* Zn2GeSiN4 (No. 6), neutral Ge antisite on the Zn site (4-fold site), 32-atom supercell, referenced to the pure elements: PET-OMat-S (machine-learned potential) E_f 2.20 eV
* Ti2AlSn (P4/mmm), neutral C interstitial, 32-atom cell, from the pure elements: GGA-PBEsol E_f -0.64 eV
* Cs3As2Cl9 (P-3m1), neutral Cs vacancy (site 2 of 2), 28-atom cell, from the pure elements: PET-OMat-S (machine-learned potential) E_f 4.06 eV
* Mg4Pt5Al (No. 123), neutral Mg antisite on the Al site, 40-atom supercell, referenced to the pure elements: r2SCAN+D3(BJ) E_f 0.28 eV
* TiW (No. 38), neutral W vacancy defect, 2b site (0.5, 0, 0.74), under W-rich conditions: r²SCAN E_f 3.12 eV
* ordered CsCl0.25I0.75 (No. 65), neutral Cl self-interstitial, 32-atom supercell, referenced to the pure elements: LDA (remark: doubtful: it includes the strain energy of another functional's geometry) E_f -0.16 eV
* Ba3OS2 (No. 164), neutral Ba vacancy defect (next to 3 O and 3 S), 24-atom supercell, referenced to the pure elements: AM05 E_f 6.88 eV
* cobalt chromate (CoCrO4) (No. 63), neutral O vacancy defect, Wyckoff site 8f, x = 0, y = 0.25, z = 0.04, O-rich chemical potential: r2SCAN+U E_f 3.21 eV
* Ag4Cu3 (R3m), neutral Ag interstitial, 28-atom cell, Ag-rich: N12 (remark: doubtful: it includes the strain energy of another functional's geometry) E_f 1.91 eV
* LaFeSi2 (No. 63), neutral Si vacancy defect, Wyckoff 4c, x = 0, y = 0.46, z = 0.25, silicon-rich: r²SCAN E_f 0.83 eV
* GaAlS3 (No. 62), neutral Al antisite on the Ga site, 40-atom supercell, referenced to the pure elements: GGA-PBEsol E_f -0.93 eV
* Sc6Al2CO (No. 225), neutral Al self-interstitial, 30-atom supercell, referenced to the pure elements: GGA-PBEsol E_f 3.59 eV
* ZrSnS3Te (No. 156), neutral S vacancy defect (site 2 of 3), 24-atom supercell, referenced to the pure elements: HSE06+D3(BJ) (remark: doubtful: it includes the strain energy of another functional's geometry) E_f 2.19 eV
* Y8CTe4Se3 (No. 166), neutral Y vacancy defect (13-fold site), 32-atom supercell, referenced to the pure elements: HSE06 (remark: doubtful: it includes the strain energy of another functional's geometry) E_f 1.71 eV
* BaSrFe4O8 (No. 162), neutral Fe vacancy defect, Fe-rich limit: r2SCAN+U E_f 7.48 eV
* Ta6PtSn (No. 200), neutral Sn antisite on the Pt site, 32-atom supercell, referenced to the pure elements: r²SCAN E_f 1.08 eV